Computed values

| Formula | Symmetry | Case | Functional | Remark | Result | measured |
|---|---|---|---|---|---|---|
| monoclinic Cl₂Te₃ | P2₁/c, #14 | - | HSE06 hybrid DFT | - | calculated band gap 1.91 eV | band gap = 1.35 eV (single crystal, electrical conductivity vs temperature) |
| monoclinic BiIrP | P2₁/c, #14 | - | r2SCAN + spin-orbit coupling | The undoped crystal's own electrons and holes change the coefficient by 10 μV/K or more up to 10¹⁸ per cm³ at 300 K, up to 10¹⁹ at 600 K and up to 10²⁰ at 900 K, and the second set's often at heavier doping and lower temperature too. Those values, of which some even have their sign reversed, hang on the gap, and on giving electrons and holes the same relaxation time. r2SCAN usually makes a gap too narrow. HSE06 gives these bands a gap of 0.44 eV | equilibrium electron-hole pair density of the undoped crystal at room temperature 2.9e+17 cm⁻³; equilibrium electron-hole pair density of the undoped crystal at 600 K 8.7e+18 cm⁻³; equilibrium electron-hole pair density of the undoped crystal at 900 K 3.8e+19 cm⁻³ | - |
| cubic H₆Na₂Pt | Fm3̄m, #225 | - | r2SCAN meta-GGA | - | shear modulus μ 18.0 GPa; elastic modulus 43.8 GPa; ν 0.22; mass density 4.28 g cm⁻³; bulk modulus 25.9 GPa; A^U 0.04 | - |
| monoclinic Te₄Y₂Zr | C2/m, #12 | - | r2SCAN+rVV10 | - | interband part of Im ε(ω) at a photon energy of 0.5 eV 20; interband part of Im ε(ω) at a photon energy of 0.75 eV 18; interband part of Im ε(ω) at a photon energy of 1 eV 14; interband part of Im ε(ω) at a photon energy of 1.25 eV 8.4; interband part of Im ε(ω) at a photon energy of 1.5 eV 6.2; interband part of Im ε(ω) at a photon energy of 2 eV 7.9 | - |
| amorphous silicon aluminum titanium phosphorus oxide (Si₀.₃₆Al₀.₃₂Ti₀.₂₅P₀.₀₇O₁.₈₇₅) | - | - | r2SCAN+rVV10 | a learned potential made the glass; this method failed its lab check; its conductivities tend to be low | vibrational thermal conductivity at 600 K in the Allen–Feldman model 1.17 W/m·K | - |
| Hg2Ag3 | C2/m | - | HSE12s | - | average volume per atom 19.5 A^3/atom | - |
| tetragonal GaHg₃Sr | I4mm, #107 | -0.75% uniaxial strain along [100] | HSEsol | - | density of electronic states g(E) within roughly 0.2 eV on either side of the Fermi level 0.356 states/eV per atom; strain energy 0.348 meV per atom; tension-positive uniaxial stress -0.517 GPa | - |
| Cu3Au-type Ir₃Ti | - | at 20 GPa | vdW-DF2 | - | lowest Γ-point phonon frequency excluding acoustic modes (imaginary reported as negative) 132.3 cm⁻¹ | - |
| orthorhombic DyO₈RbS₂ | Pnna, #52 | - | r2SCAN meta-GGA | - | per-atom electron population of the occupied Rb(4p) states 6.0; occupied Rb 4p band centre relative to the VBM -7.68 eV; per-atom electron population of the occupied Dy(5d) states 1.1; occupied Dy 5d band centre relative to the VBM -3.83 eV; per-atom electron population of the occupied S(3p) states 1.2; occupied S 3p band centre relative to the VBM -5.99 eV | - |
| Sc2NiZn3 | R-3m | - | r2SCAN meta-GGA | - | CIE L* 80; CIE a* -3; color parameter b* 4; chroma C* 5 | - |
| tetragonal CuDyOSe | P4/nmm, #129 | - | r2SCAN meta-GGA | - | frequency of the highest polar LO mode 574 cm⁻¹ | - |
| hexagonal HgPdSm | P6̄2m, #189 | - | r2SCAN meta-GGA | - | N(E_F) with SOC 0.67 per eV per atom | - |